Simulation summary

ZrCdN₂ (P3m1) by hybrid DFT (HSE06) → largest principal value of the lattice thermal conductivity tensor at 300 K (HSE06, phonon BTE) 8.79 W m⁻¹ K⁻¹
V₂ScO₆ (Cm), temperature: 300 by hybrid DFT (HSE06) (remark: without scattering by spins) → largest principal value of the lattice thermal conductivity tensor at 300 K (HSE06, phonon BTE) 3.76 W m⁻¹ K⁻¹, mean lattice contribution to the thermal conductivity at 300 K with all elements monoisotopic (Boltzmann equation, HSE06) 2.75 W m⁻¹ K⁻¹, a-axis lattice thermal conductivity at 300 K (BTE, HSE06) 3.75 W m⁻¹ K⁻¹, κL along b at 300 K (BTE, HSE06) 2.69 W m⁻¹ K⁻¹, lattice thermal cond. κ_latt ∥ c (T = 300 K, HSE06, Boltzmann eq.) 2.10 W m⁻¹ K⁻¹